Computed values

Formula, Space group, Functional, Frequency of the highest polar LO mode [cm-1]
Ba₇Bi(BO₃)₆, R-3, r2SCAN and HSE06, 1329